Calculated properties

Sm2O2Se(01-11) on a HgCdTe2(100) [zincblende (110)] substrate | r2SCAN+rVV10 with HSE06 band edges (remark: 4f levels left out) | band offset VBM(Sm2O2Se) − VBM(HgCdTe2) -0.76 eV | band offset CBM(Sm2O2Se) − CBM(HgCdTe2) 1.78 eV
F-43m InSb(110) on F-43m GaN(110) | r2SCAN+rVV10 with HSE06 band edges | band offset VBM(InSb) − VBM(GaN) 1.82 eV | band offset CBM(InSb) − CBM(GaN) -1.09 eV
MgGeP2(001) on a Ca3WO6(001) substrate | r2SCAN+rVV10 with HSE06 band edges | band offset VBM(MgGeP2) − VBM(Ca3WO6) 3.43 eV | band offset CBM(MgGeP2) − CBM(Ca3WO6) 0.891 eV
PbCl2(101) on an AgAlTe2(110) substrate | r2SCAN+rVV10 with HSE06 band edges | band offset VBM(PbCl2) − VBM(AgAlTe2) -3.13 eV | band offset CBM(PbCl2) − CBM(AgAlTe2) -0.833 eV
P-4m2 AlInP2(100) [zincblende (110)] on P63/mmc BN(0001) | r2SCAN+rVV10 with HSE06 band edges | band offset VBM(AlInP2) − VBM(BN) 1.22 eV | band offset CBM(AlInP2) − CBM(BN) -2.11 eV
Y3Al5O12(110) on an ErNiSb(110) substrate | r2SCAN+rVV10 with HSE06 band edges (remark: 4f levels left out) | band offset VBM(Y3Al5O12) − VBM(ErNiSb) -4.61 eV | band offset CBM(Y3Al5O12) − CBM(ErNiSb) 1.24 eV
Cs2PtC2(11-20) on a ZnO(10-10) substrate, fit 2 | r2SCAN+rVV10 with HSE06 band edges | band offset VBM(Cs2PtC2) − VBM(ZnO) 2.24 eV | band offset CBM(Cs2PtC2) − CBM(ZnO) 1.23 eV
MgSiAs2(101) on an AgInS2(101) substrate, fit 2 | r2SCAN+rVV10 with dielectric-dependent hybrid r2SCAN band edges (remark: this method missed its lab check) | band offset VBM(MgSiAs2) − VBM(AgInS2) 0.04 eV | band offset CBM(MgSiAs2) − CBM(AgInS2) 0.26 eV
F-43m ZnS(110) on R-3 MgPdF6(01-12) | r2SCAN+rVV10 with HSE06 band edges | band offset VBM(ZnS) − VBM(MgPdF6) 3.06 eV | band offset CBM(ZnS) − CBM(MgPdF6) 2.23 eV
LiRhO2(10-14) on a monoclinic Ga2O3(100) substrate, fit 2 | r2SCAN+rVV10 with HSE06 band edges | band offset VBM(LiRhO2) − VBM(Ga2O3) 2.23 eV | band offset CBM(LiRhO2) − CBM(Ga2O3) 1.44 eV
Immm Na2PtO2(001) on P-43m Cu3VS4(110) | r2SCAN+rVV10 with HSE06 band edges | band offset VBM(Na2PtO2) − VBM(Cu3VS4) 1.00 eV | band offset CBM(Na2PtO2) − CBM(Cu3VS4) 2.19 eV
P4mm BaTiO3(110) on Pna21 CdP2(100) | r2SCAN+rVV10 with HSE06 band edges | band offset VBM(BaTiO3) − VBM(CdP2) -2.46 eV | band offset CBM(BaTiO3) − CBM(CdP2) -1.29 eV